Calculated properties

Formula  Space group  Case  Method  Remark  Result
Pb2SnSTe2  I4/mmm  -  SevenNet-0 (machine-learned potential)  without LO-TO splitting  top zone-centre optical mode 203 1/cm
C$_2$Ge$_2$TaTi$_3$  P3m1  -  r2SCAN  -  bare intraband plasma frequency ħω_p 4.79 eV; lowest of the three principal unscreened plasma energies 3.53 eV; ħω of the lowest plasmon 20.75 eV; solar absorptivity of the opaque material 45 %; VLT (10 nm film) 28 %; hyperbolic spectral bandwidth Δ(ħω) 0.00 eV
NdO$_{12}$P$_4$Rb  C2/c  -  r2SCAN  -  occupation n_4p per Rb atom 6.0; centre of gravity of the occupied Rb 4p states with respect to the top of the valence band -8.19 eV; occupation n_5d per Nd atom 1.1; centre of gravity of the occupied Nd 5d states with respect to the top of the valence band -3.53 eV; occupation n_3p per P atom 1.1; centre of gravity of the occupied P 3p states with respect to the top of the valence band -5.66 eV
TlI-type SSn  -  Sn 3d core level, reference: white tin, in space group 141  r2SCAN  -  core-electron binding energy (CEBE) measured from the VB top 485.81 eV; core-level binding energy shift 0.91 eV; initial-state contribution to the binding energy shift 0.11 eV; screening contribution to the core-level shift 0.80 eV